1. Bi0.5La0.5YO3/BaSn0.75Zr0.25O3 interface, pseudomorphic on BaSn0.75Zr0.25O3(001): a dielectric-dependent hybrid with spin–orbit coupling barrier height for holes going from Bi0.5La0.5YO3 to BaSn0.75Zr0.25O3 1.625 eV, calculated Eg(La₀.₅Bi₀.₅YO₃) 4.043 eV, calculated Eg(BaZr₀.₂₅Sn₀.₇₅O₃) 4.646 eV